LaCo2Ge2 (I4/mmm, tetragonal) by DFT-r2SCAN → CV,m at 50 K 34.0 J/(mol K), CV,m at 100 K 78.0 J/(mol K), CV,m at 200 K 109.0 J/(mol K), CV,m at 298 K 117.0 J/(mol K), CV,m at 600 K 123.0 J/(mol K), CV,m at 1000 K 124.0 J/(mol K)